Q: What does DFT (r2SCAN) give for CaAu2Bi (Fm-3m)?
A: The perceptual lightness L* is 82, the a* coordinate in CIELAB color space is 6, the color parameter b* is -1 and the chroma (C*ab) is 7.

Q: What does DFT (r2SCAN) give for ScPd2Si2 (P4/nmm)?
A: The perceptual lightness L* is 75, the a* coordinate in CIELAB color space is 3, the color parameter b* is 0.00 and the chroma (C*ab) is 3.

Q: What does DFT (r2SCAN) give for Mn3Ni5 (Cmmm)?
A: The perceptual lightness L* is 85, the a* coordinate in CIELAB color space is 0.00, the color parameter b* is 2 and the chroma (C*ab) is 2.

Q: What does DFT (r2SCAN) give for Hf2TaZn (P4/mmm)?
A: The perceptual lightness L* is 77, the a* coordinate in CIELAB color space is -1, the color parameter b* is 2 and the chroma (C*ab) is 2.

Task: estimate the DFT (r2SCAN) result for Sr3Au2Al4 (C2/m).
Answer: perceptual lightness L* 79, a* coordinate in CIELAB color space 1, color parameter b* 6 and chroma (C*ab) 6

Q: What does DFT (r2SCAN) give for Sc2Au (Pnma)?
A: The perceptual lightness L* is 73, the a* coordinate in CIELAB color space is 5, the color parameter b* is 2 and the chroma (C*ab) is 5.

Q: What does DFT (r2SCAN) give for Ti5VPd4 (P4/mmm)?
A: The perceptual lightness L* is 77, the a* coordinate in CIELAB color space is 3, the color parameter b* is 6 and the chroma (C*ab) is 6.

Task: estimate the DFT (r2SCAN) result for Ca2NiPd2 (Immm).
Answer: perceptual lightness L* 77, a* coordinate in CIELAB color space 3, color parameter b* -1 and chroma (C*ab) 3

Q: What does DFT (r2SCAN) give for Sc2AgSn (Fm-3m)?
A: The perceptual lightness L* is 72, the a* coordinate in CIELAB color space is 4, the color parameter b* is 3 and the chroma (C*ab) is 5.

Task: estimate the DFT (r2SCAN) result for BaLaPd2 (P2_1/m).
Answer: perceptual lightness L* 73, a* coordinate in CIELAB color space 2, color parameter b* 4 and chroma (C*ab) 5

Task: estimate the DFT (r2SCAN) result for TiPd14Ag (P4/mmm).
Answer: perceptual lightness L* 87, a* coordinate in CIELAB color space -1, color parameter b* 4 and chroma (C*ab) 4

Q: What does DFT (r2SCAN) give for Cu3Si (tricopper silicide) (Pm-3m)?
A: The perceptual lightness L* is 90, the a* coordinate in CIELAB color space is -2, the color parameter b* is 20 and the chroma (C*ab) is 20.

Task: estimate the DFT (r2SCAN) result for Ca2Pt3Al4Si (P-4m2).
Answer: perceptual lightness L* 86, a* coordinate in CIELAB color space -8, color parameter b* 6 and chroma (C*ab) 10

Q: What does DFT (r2SCAN) give for ordered Ta0.5Nb0.5Mo3 (Amm2)?
A: The perceptual lightness L* is 82, the a* coordinate in CIELAB color space is 0.00, the color parameter b* is 0.00 and the chroma (C*ab) is 0.00.

Q: What does DFT (r2SCAN) give for LaYIr2Ge4 (Immm)?
A: The perceptual lightness L* is 70, the a* coordinate in CIELAB color space is 1, the color parameter b* is -3 and the chroma (C*ab) is 3.

Q: What does DFT (r2SCAN) give for Ca2Au3Al4Si (P-4m2)?
A: The perceptual lightness L* is 79, the a* coordinate in CIELAB color space is 4, the color parameter b* is 4 and the chroma (C*ab) is 6.